[r²SCAN+rVV10] Rb2PuBr6 [P4/mnc]: conduction-band density-of-states effective mass = 6.7 m_0, electron effective density of states (Nc) at 300 K = 4.4e+20 cm⁻³, CB1–CB2 separation within the CBM spin channel = 0.00 eV, E_CBM(opposite spin) − E_CBM = 1.17 eV, effective hole mass = 2.3 m_0, density of states effective mass of holes = 4.9 m_0